Task: estimate the DFT-r2SCAN result for Ag3Mg on amorphous ZrO2 (remark: a learned potential made the glass; this method failed a lab check: effective work function on HfO₂).
Answer: effective work function (EWF) 3.625 eV